Calculated properties

formula; symmetry; functional; result
Ge3Sn; C2/m, No. 12; LDA; "unit cell volume 391.7 Å³; number of atoms in the cell 16"
spinel ZnSc2O4; -; rigid-ion Morse (force field); unit cell volume (56 atoms) 663.3 Å³
LuBeGe; P-6m2, No. 187; r²SCAN+rVV10; "unit cell volume (Z = 1) 49.95 Å³; volume per atom 16.65 Å³"
R-niobium pentoxide; C2/m, No. 12; PBE; unit-cell volume (Z = 2) 200.8 Å³
Tl2TcBr2Cl4; I4/mmm; r²SCAN+rVV10; unit cell volume (Z = 2) 485.3 Å³
LiSrWF8; I-4, No. 82; r²SCAN+U; unit cell volume (22 atoms) 289.5 Å³
Pb2SeTe; Pmmn, No. 59; r2SCAN; "unit-cell volume 257.3 Å³; number of formula units Z 2"
BeGaSiN3; Cc; r2SCAN; "cell volume 222.5 Å³; number of atoms in the cell 24"
BaMgIn11; C2/m, No. 12; r²SCAN+rVV10; "volume of the unit cell 702.0 Å³; number of formula units Z 2; volume per atom 27.00 Å³"
Ba2N2Te; C2/m, No. 12; rev-vdW-DF2; volume of the conventional unit cell (10 atoms) 273.1 Å³
hexagonal lanthanum oxide; P-3m1, No. 164; r2SCAN; "unit cell volume (5 atoms) 81.90 Å³; volume per atom 16.38 Å³"
Fe9(PO4)8; P-1, No. 2; r²SCAN+U; "volume of the unit cell 630.1 Å³; number of atoms in the cell 49; volume per atom 12.86 Å³"
LiAgSc2Se4; I-4; MACE-MPA-0 (machine-learned potential); unit cell volume (16 atoms) 445.0 Å³
K4IBrCl2F4; Amm2, No. 38; PET-MAD-S 1.6 (machine-learned potential); cell volume (Z = 2) 575.4 Å³
K2SnP2; Ibam, No. 72; r²SCAN+rVV10; "volume of the unit cell 617.0 Å³; number of atoms in the cell 20; volume per atom 30.85 Å³"
brookite titanium dioxide; Pbca, No. 61; GFN1-xTB (tight binding); unit cell volume (Z = 8) 230.7 Å³